Computed values

When Lu2SF4 (R-3m) is calculated with HSE06, the computed minimum direct energy gap is 5.22 eV. When ThSnCl6 (P-6) is calculated with r2SCAN+rVV10, the computed minimum direct energy gap is 3.19 eV. We ran PBE0 on Na2C2O4 (Immm) and found that its computed minimum direct energy gap is 5.58 eV, its D_calc is 2.26 g/cm3 and its formation energy with respect to competing phases is 30 meV/atom. When Cs3LuBr6 (R-3) is calculated with r2SCAN0, the computed minimum direct energy gap is 6.66 eV, the D_calc is 3.98 g/cm3 and the formation energy with respect to competing phases is 4 meV/atom. We ran HSE06 on HBO2 (R3) and found that its computed minimum direct energy gap is 8.76 eV. We ran r2SCAN on Ce4AuN4Br3 (Amm2) and found that its computed minimum direct energy gap is 1.36 eV. When BiSbTe3 (R3m) is calculated with HSE06, the computed minimum direct energy gap is 0.64 eV. When KY2MnO5 (Immm) is calculated with r2SCAN+U, the computed minimum direct energy gap is 1.10 eV. We ran HSE06+D3 on ThNCl (P4/nmm) and found that its computed minimum direct energy gap is 3.89 eV, its D_calc is 8.37 g/cm3 and its formation energy with respect to competing phases is -317 meV/atom. When LiScS2 (I-42d) is calculated with HSE06, the computed minimum direct energy gap is 4.08 eV, the D_calc is 2.10 g/cm3 and the formation energy with respect to competing phases is 201 meV/atom. We ran r2SCAN+D4 on NHS2F6 (P1) and found that its computed minimum direct energy gap is 5.15 eV. When Ni7Ti2O11 (C2/m) is calculated with r2SCAN+U, the computed minimum direct energy gap is 2.78 eV. When Hg2AlPSe2 (Cc) is calculated with HSE06, the computed minimum direct energy gap is 1.13 eV and the D_calc is 6.50 g/cm3. We ran HSE06 on TlCuThTe3 (Cmcm) and found that its computed minimum direct energy gap is 1.71 eV. We ran r2SCAN+rVV10 on PtSeS (P3m1) and found that its computed minimum direct energy gap is 0.70 eV. We ran r2SCAN+D3 on C2H5S2Cl9 (P1) and found that its computed minimum direct energy gap is 3.13 eV.